Calculated properties

Fe4Al11 [P-1] / r2SCAN / worst-axis resistivity scaling figure of merit ρ0 × λ 52.6 ×10⁻¹⁶ Ω m² / degree of transport spin polarisation 100 %
ordered AlAs0.5P0.5 [P-4m2] / r2SCAN / calculated Eg^dir 1.82 eV
Zn2AlO2N [Cmc21] / r2SCAN / mean onsite force constant of the zinc atoms 167 N/m / mean onsite force constant of the aluminum atoms 384 N/m / mean onsite force constant of the oxygen atoms 216 N/m / mean onsite force constant of the nitrogen atoms 339 N/m
LiSbS2 [R-3] / r2SCAN / Fröhlich coupling constant α for electrons 1.85 / electron-polaron binding energy Eb 64 meV / electron polaron effective mass 1.3 m0 / Fröhlich α (holes) 1.73 / stabilisation energy of the hole polaron 60 meV / polaron-renormalised hole mass 1.2 m0
Rh7Sn3 [C2/m] / r2SCAN / density of states N(E) averaged over approximately EF ± 0.2 eV 0.592 states/eV per atom
NiScTeO6 [P42nm] / r2SCAN+U and HSE06 / k²_max (thickness-shear mode) 6.9 % / maximum clamped-film piezoelectric constant e31,f 1.00 C m⁻² / (e31,f²/ε)_max 8.4 GPa
Y3Pd3Zn [Cmcm] / r2SCAN / volume-normalized absorption cross section of a small nanosphere in water (400–700 nm) 28 μm²/μm³ / volume-normalized absorption cross section of a small nanosphere in water (700–1350 nm) 5.3 μm²/μm³
WMo2N [R-3m] / r2SCAN / net magnetization 0.00 μ_B/atom
WNi3 [Pm-3n] / r2SCAN / average volume per atom 11.8 A^3/atom
SrAcFeTaO6 [P21] / r2SCAN+U / reaction energy for O2 evolution 6.78 eV per molecule / weight fraction released as O2 in the first step 2.5 %
LaCo2B2 [I4/mmm], -1% biaxial strain in the (001) plane / MACE-MPA-0 (machine-learned potential) (remark: without LO-TO splitting) / highest Γ-point phonon frequency 563 cm-1
Pb2ZrTiO6 [P4mm], (101) surface / r2SCAN / surface formation energy 0.99 J m-2